Simulation summary

## white tin (tin)
r²SCAN results
volume of the conventional unit cell: 110.4 Å³
number of atoms in the cell: 4
volume per atom: 27.61 Å³

## BaPtO3 (Cmcm)
HSE06 results
volume of the conventional unit cell (20 atoms): 270.4 Å³
volume per atom: 13.52 Å³

## AgMg(SO4)2 (P-1)
r²SCAN results
volume of the conventional unit cell (Z = 1): 146.4 Å³
volume per atom: 12.20 Å³

## C₈H₁₅NO₆ (P2₁, no. 4)
r2SCAN+rVV10 results
volume of the conventional unit cell (60 atoms): 468.6 Å³
volume per atom: 7.810 Å³

## Hf₂ZrCo₃Ni₃Ga₃ (Imm2, no. 44)
PBEsol results
volume of the conventional unit cell (24 atoms): 321.7 Å³
volume per atom: 13.40 Å³

## cadmium metastannate (R32, no. 155)
SevenNet-l3i5+D3(BJ) (machine-learned potential) results
volume of the conventional unit cell (hexagonal axes, Z = 6): 398.0 Å³
volume per atom: 13.27 Å³

## Cu2ZnGeTe4 (I-4)
r²SCAN results
volume of the conventional unit cell: 434.9 Å³
number of atoms in the cell: 16

## In4AlGaP2Bi4 (C222)
PBEsol results
volume of the conventional unit cell: 752.8 Å³
number of formula units Z: 2

## ZrTaNbN (P4/nmm, no. 129)
HSE06 results
volume of the conventional unit cell (Z = 2): 122.1 Å³
volume per atom: 15.26 Å³

## KNaNpO₃ (P2₁/m, no. 11)
r²SCAN results
volume of the conventional unit cell: 197.5 Å³
number of atoms in the cell: 12

## La₃FeN₄H (I4/mcm, no. 140)
r²SCAN results
volume of the conventional unit cell (Z = 4): 521.6 Å³
volume per atom: 14.49 Å³

## Mg₄PdPtH₈ (Cmmm, no. 65)
r²SCAN results
volume of the conventional unit cell (28 atoms): 250.9 Å³

## Mn₂AlH (I4̄m2, no. 119)
r²SCAN results
volume of the conventional unit cell (Z = 2): 89.60 Å³

## YScIn₂N₄ (P4mm, no. 99)
r²SCAN results
volume of the conventional unit cell: 103.5 Å³
number of formula units Z: 1

## Sr₂MgH₆ (P3̄m1, no. 164)
PET-OMat-S (machine-learned potential) results
volume of the conventional unit cell: 109.5 Å³
number of atoms in the cell: 9

## FeB-type YNi (Pnma, no. 62)
PBE results
volume of the conventional unit cell (Z = 4): 162.1 Å³
volume per atom: 20.26 Å³

## CsRb3Pd2H8 (P-4)
PBEsol results
volume of the conventional unit cell: 296.4 Å³
number of formula units Z: 1

## HfTiTa₂Ge₂ (I4mm, no. 107)
PBEsol results
volume of the conventional unit cell (12 atoms): 208.0 Å³
volume per atom: 17.33 Å³

## BaSrH₃NO₆ (P6̄, no. 174)
MACE-MPA-0 (machine-learned potential) results
volume of the conventional unit cell (12 atoms): 153.9 Å³
volume per atom: 12.83 Å³

## Pd₂AsTe (P2₁/c, no. 14)
r²SCAN results
volume of the conventional unit cell (16 atoms): 315.5 Å³
volume per atom: 19.72 Å³

## AuGaSn (P4/nmm, no. 129)
r²SCAN results
volume of the conventional unit cell: 132.1 Å³
number of atoms in the cell: 6
volume per atom: 22.01 Å³

## InAl₂BAs₄ (P3m1, no. 156)
GFN1-xTB (tight binding) results
volume of the conventional unit cell (8 atoms): 164.3 Å³

## B8 magnesium telluride
r²SCAN results
volume of the conventional unit cell: 105.0 Å³
number of formula units Z: 2

## La2SH4 (R-3m)
r²SCAN results
volume of the conventional unit cell (hexagonal axes): 308.9 Å³
number of formula units Z: 3
volume per atom: 14.71 Å³

## InGa₂BN₄ (Cm, no. 8)
PBEsol results
volume of the conventional unit cell (16 atoms): 173.0 Å³
volume per atom: 10.82 Å³

## KMgAlP2 (P3m1)
HSE06 results
volume of the conventional unit cell: 116.7 Å³
number of formula units Z: 1

## Cs₃Li₂Br₅ (Imm2, no. 44)
r2SCAN+rVV10 results
volume of the conventional unit cell: 659.4 Å³
number of atoms in the cell: 20

## SnGeSeTe (R3m, no. 160)
r2SCAN+rVV10 results
volume of the conventional unit cell (hexagonal axes): 653.4 Å³
number of formula units Z: 6

## Li₇Cu₂N₃ (R3̄m, no. 166)
PBE+D3 results
volume of the conventional unit cell (hexagonal axes): 384.4 Å³
number of formula units Z: 3

## RbAlS2 (C2/c)
PBEsol results
volume of the conventional unit cell (Z = 4): 444.1 Å³
volume per atom: 27.76 Å³

## Zn₃HgS₄ (P6₃mc, no. 186)
MACE-MPA-0 (machine-learned potential) results
volume of the conventional unit cell: 348.4 Å³
number of formula units Z: 2
volume per atom: 21.78 Å³

## FeCo₆Pt₇ (C2/m, no. 12)
EAM (force field) results
volume of the conventional unit cell: 360.3 Å³
number of atoms in the cell: 28
volume per atom: 12.87 Å³